DFT results

* NpCuPO in #129: PBE net magnetic moment 3.1 μB per formula unit
* Cs2Zn(CO3)2 in #122: r2SCAN total magnetic moment 0.00 μB per formula unit
* Cu(ClO3)2 in #4: r2SCAN+U (remark: the magnetic order is undecided) total magnetic moment 1.00 μB/formula unit
* Mn2TaAs2F3 in #5: PBE0 total magnetic moment 0.00 μB/formula unit
* CsCl-type MgRh in Pm-3m: r2SCAN+rVV10 net magnetic moment 0.00 μB/formula unit
* Ti2Bi in #139: r2SCAN total magnetic moment 0.00 μB per formula unit
* YZrS2 in #166: r2SCAN magnetic moment 0.00 μB per formula unit
* Mn2IrRh2PtAl2 in #115: HSE06 (remark: another spin order may be lower) net moment 9.40 μB/formula unit
* Ti12CuIn3 in #123: r2SCAN total magnetic moment 2.62 μB per formula unit
* LaMn2AlGaB in #99: r2SCAN (remark: another spin order may be lower) total spin moment 4.66 μB per formula unit
* RbCu9MgMnSb4S13 in #5: HSE06 (remark: the magnetic order is undecided) magnetic moment 5.00 μB/formula unit
* gupeiite (Fe3Si): optB86b-vdW total magnetic moment per formula unit 4.84 μB